Eu3Al2Ge4 (space group #12) was studied in r²SCAN, where its density of states at the Fermi energy equals 0.27 per eV per atom.

ruthenium monoboride (space group #109) was studied in r²SCAN, where its density of states at the Fermi energy equals 0.61 per eV per atom.

Within r²SCAN, Mg2RhCu3 (space group #166) is found to have a density of states at the Fermi energy of 0.41 per eV per atom.

Sr2Zn3In5 (space group #72) was studied in r²SCAN, where its density of states at the Fermi energy equals 0.32 per eV per atom.

Within r²SCAN, Pt12CuZn3 (space group #123) is found to have a density of states at the Fermi energy of 0.80 per eV per atom.

LaTa2O6 (space group #12) was studied in r²SCAN, where its density of states at the Fermi energy equals 0.064 per eV per atom.

MnTa4Se8 (space group #194) was studied in r²SCAN, where its density of states at the Fermi energy equals 0.24 per eV per atom.

Within r²SCAN, Ba2CoZn4 (space group #139) is found to have a density of states at the Fermi energy of 0.40 per eV per atom.

Within r²SCAN, Ni8GaSi2 (space group #12) is found to have a density of states at the Fermi energy of 0.64 per eV per atom.

Ca2Au3ZnSi4 (space group #115) was studied in r²SCAN, where its density of states at the Fermi energy equals 0.26 per eV per atom.

mu-Nb6Ni7 was studied in r²SCAN, where its density of states at the Fermi energy equals 0.80 per eV per atom.

Within r²SCAN, Rh9IrZn2 (space group #123) is found to have a density of states at the Fermi energy of 1.03 per eV per atom.

Y5Mg4Ag (space group #123) was studied in r²SCAN, where its density of states at the Fermi energy equals 0.87 per eV per atom.

CaLaPdSi2 (space group #12) was studied in r²SCAN, where its density of states at the Fermi energy equals 0.47 per eV per atom.

Mg2ZrAl (space group P4/mmm) was studied in r²SCAN, where its density of states at the Fermi energy equals 0.40 per eV per atom.

BaMg10Al2 (space group #69) was studied in r²SCAN, where its density of states at the Fermi energy equals 0.40 per eV per atom.

Within r²SCAN, SrSc3(BO3)4 (space group #155) is found to have a density of states at the Fermi energy of 0.33 per eV per atom.

AgIn4SnS8 (space group R3m) was studied in r²SCAN, where its density of states at the Fermi energy equals 0.19 per eV per atom.

Within r²SCAN, Sc3Co8Cu (space group #160) is found to have a density of states at the Fermi energy of 0.90 per eV per atom.

Within r²SCAN, HfMn3P2 (space group #12) is found to have a density of states at the Fermi energy of 0.43 per eV per atom.

Within r²SCAN, Ag4BiF10 (space group #87) is found to have a density of states at the Fermi energy of 0.23 per eV per atom.

LuNi7O12 (space group Im-3) was studied in r²SCAN+U, where its density of states at the Fermi energy equals 0.15 per eV per atom.

Within r²SCAN, La2Cu2SnSi (space group #187) is found to have a density of states at the Fermi energy of 0.38 per eV per atom.

Zr2FeNi3 (space group #166) was studied in r²SCAN, where its density of states at the Fermi energy equals 0.94 per eV per atom.

LaMgZnGe2 (space group #119) was studied in r²SCAN, where its density of states at the Fermi energy equals 0.41 per eV per atom.

HfFe4Au (space group #216) was studied in r²SCAN, where its density of states at the Fermi energy equals 0.37 per eV per atom.

Y2GaSi2 (space group #127) was studied in r²SCAN, where its density of states at the Fermi energy equals 0.34 per eV per atom.

La2Ni5Zn2 (space group R-3m) was studied in r²SCAN, where its density of states at the Fermi energy equals 0.50 per eV per atom.

Fe13Ni3 (space group Amm2) was studied in r²SCAN, where its density of states at the Fermi energy equals 0.67 per eV per atom.

Within r²SCAN, MgAgAu4Al2 (space group #166) is found to have a density of states at the Fermi energy of 0.25 per eV per atom.

SrPtAl9 (space group #194) was studied in r²SCAN, where its density of states at the Fermi energy equals 0.26 per eV per atom.

LaY3Al8 (space group #156) was studied in r²SCAN, where its density of states at the Fermi energy equals 0.54 per eV per atom.